First-principles data

As2 Ca1 La1 Pd2 (space group No. 164) | PET-OMat-S (machine-learned potential) | unit-cell volume (Z = 1) 133.7 Å³ | volume per atom 22.29 Å³
Al1 C2 Nb5 (space group No. 187) | DFT (r2SCAN) | unit-cell volume (Z = 1) 119.6 Å³ | volume per atom 14.96 Å³
Cu(NO3)2 (space group C2/c) | r2SCAN+rVV10 | unit-cell volume 497.9 Å³ | number of formula units Z 4 | volume per atom 13.83 Å³
Al1 Pd1 Sc1 (space group No. 189) | DFT (r2SCAN) | unit-cell volume 157.3 Å³ | number of formula units Z 3